Calculated properties

C6H6AgClO4 (Cmcm) / r2SCAN+rVV10 / vibrational entropy (50 K): 49 J/(mol K) / vibrational entropy (100 K): 110 J/(mol K) / vibrational entropy (200 K): 196 J/(mol K) / vibrational entropy (298 K): 265 J/(mol K) / vibrational entropy (600 K): 439 J/(mol K) / vibrational entropy (1000 K): 612 J/(mol K)